DFT results

Within DFT (PBEsol), In2GaAlSb4 [Cm] is found to have a cell volume V of 508.1 Å³, a number of formula units Z of 2 and a volume per atom of 31.76 Å³. V2CaSrO7 [C2] was studied in DFT (PBEsol), where its cell volume V (Z = 2) equals 336.7 Å³ and its volume per atom equals 15.30 Å³. ordered Y2Co2In0.5Ga0.5 [C2] was studied in MACE-MPA-0 (machine-learned potential), where its cell volume V (20 atoms) equals 385.9 Å³. ZnHg3S4 [Amm2] was studied in PET-OMAD-S (machine-learned potential), where its cell volume V equals 397.9 Å³ and its number of formula units Z equals 2. VZn4MgO6 [C2/m] was studied in r2SCAN+U, where its cell volume V equals 234.0 Å³ and its number of formula units Z equals 2. corundum-type gallium(III) oxide was studied in hybrid DFT (HSE06), where its cell volume V (hexagonal axes, 30 atoms) equals 288.9 Å³. CuRh4 [I4/m] was studied in r2SCAN+SOC, where its cell volume V (10 atoms) equals 133.6 Å³. Within PET-OMat-S (machine-learned potential), InCu2Ca2 [Immm] is found to have a cell volume V of 227.4 Å³, a number of atoms in the cell of 10 and a volume per atom of 22.74 Å³.